Calculated properties

NiPdSn<sub>4</sub>(100) (P4/mmm), spin polarisation off / DFT-r2SCAN / E<sub>surf</sub>: 0.68 J/m2
Pt2TiO6 (P321), temperature: 300 / Boltzmann equation in r2SCAN+U / average lattice thermal conductivity at room temperature (r2SCAN+U): 27.0 W/(m·K) / lowest directional κ<sub>L</sub> at room temperature (r2SCAN+U, phonon BTE): 23.86 W/(m·K) / ratio of κ<sub>ph</sub> along the most conductive direction to that along the least conductive (300 K, Boltzmann equation, r²SCAN+U): 1.40 / mean fractional linewidth ⟨Γ/ω⟩ at room temperature from the r2SCAN+U phonon Boltzmann equation: 0.64 % / relative contribution of phonon coherences to the lattice thermal conductivity at room temperature (BTE, r2SCAN+U): 1.45 %
Rb<sub>2</sub>SrCdBr<sub>6</sub> (P2<sub>1</sub>/c) / r2SCAN+rVV10 shifted to the HSE06 gap / photon energy at which the direct absorption coefficient reaches 1 μm⁻¹: 4.81 eV / calculated excess of the optical onset over the energy gap: 0.13 eV / photon energy at which the direct absorption coefficient reaches 10 μm⁻¹: 5.16 eV / α at 589 nm (direct transitions only): 0.00 per μm / limiting efficiency of a 0.5-micrometre-thick solar cell based on the direct absorption spectrum: 0.0 %
Pb<sub>4</sub>S<sub>2</sub>SeTe (Cm) / DFT-HSE06 / average volume per atom: 29.1 Å³ per atom
Mg8PdCu2 (Immm) / DFT-r2SCAN / C<sub>abs</sub>/V of a small sphere in water (400–700 nm): 13 μm²/μm³ / C<sub>abs</sub>/V of a small sphere in water (700–1350 nm): 4.0 μm²/μm³
Li<sub>2</sub>MnZrS<sub>4</sub> (P2/m) / DFT-r2SCAN / m<sub>e</sub>* along b: 0.28 mₑ / conduction-band effective mass along the [101] axis: 0.63 mₑ / conduction-band effective mass along the [10−1] axis: 7.7 mₑ
LaFe<sub>4</sub>Al<sub>8</sub> (P1) / DFT-r2SCAN / formation energy with respect to competing phases: 22 meV/atom / atomisation energy per atom: 4.26 eV per atom / density of states at the Fermi energy: 0.47 per eV per atom
beta-Ga2O3 (C2/m), Ca on Ga's site next to a vacancy of Ga / DFT-HSE06 (remark: Ca_Ga–v_Ga(+3) can rearrange into a lower defect; the host may rearrange around Ca_Ga–v_Ga(+3); Ca_Ga–v_Ga can rearrange into a lower defect; v_Ga(+2) can rearrange into a lower defect; the host may rearrange around v_Ga(+2); v_Ga can rearrange into a lower defect) / association energy for Ca<sub>Ga</sub>[+] + V<sub>Ga</sub>[2+] → (Ca<sub>Ga</sub>-V<sub>Ga</sub>)[3+] (positive means attraction): 1.18 eV
Lu<sub>2</sub>MoO<sub>6</sub> (C2/c) / r2SCAN shifted to the HSE06 gap / refractive index along the b axis at 589 nm: 2.17 / n(589 nm) at 11° from c: 2.25 / index of refraction at 30° to the a-axis for a wavelength of 589 nm: 2.30
bismuth telluroiodide (BiTeI) (P2<sub>1</sub>/m), Bi-on-Te antisite defect / r2SCAN+rVV10 with HSE06 band edges (remark: further charges may be stable) / zero-phonon line (ZPL) for electron capture at q = 0: 1.12 eV / lattice relaxation energy for electron capture by the 0 charge state: 0.20 eV / average vibrational quantum for electron capture by a centre of charge 0: 11 meV / lower-bound estimate of the Huang–Rhys parameter S for electron trapping in charge state 0: 17.8 / classical barrier for nonradiative electron capture in the 0 charge state: 1.02 eV / photoluminescence peak energy for radiative recombination of a conduction-band electron with the defect in charge state 0: 0.91 eV
KPtO6I (P312) / DFT (LDA) / lowest optical-branch frequency at the BZ center (negative for an imaginary mode): 131.2 cm^-1
BaRh6Bi4 (P-6m2) / DFT-r2SCAN / ε<sub>2</sub> at 0.5 eV excluding the intraband (Drude) term: 43 / ε<sub>2</sub> at 0.75 eV excluding the intraband (Drude) term: 35 / ε<sub>2</sub> at 1 eV excluding the intraband (Drude) term: 29 / ε<sub>2</sub> at 1.25 eV excluding the intraband (Drude) term: 32 / ε<sub>2</sub> at 1.5 eV excluding the intraband (Drude) term: 26 / ε<sub>2</sub> at 2 eV excluding the intraband (Drude) term: 23
K<sub>4</sub>PbPu<sub>3</sub>O<sub>12</sub> (R-3) / r2SCAN+U / energy above the convex hull: 39 meV/atom / crystal density: 6.67 g cm⁻³
Cs<sub>4</sub>AtCl<sub>3</sub> (Cmmm) / r2SCAN+rVV10 / electron band mass: 0.39 mₑ
ErH2(BH4) (Pban) / r2SCAN+rVV10 (remark: 4f moments left out) / magnetic moment per atom: 0.00 Bohr magnetons per atom
Sc<sub>2</sub>Pd<sub>3</sub>Sn (P-3m1) / DFT-r2SCAN / C11: 197 GPa / C12: 103 GPa / C13: 93.0 GPa / C33: 199 GPa / C44: 32.8 GPa / C14: 18.5 GPa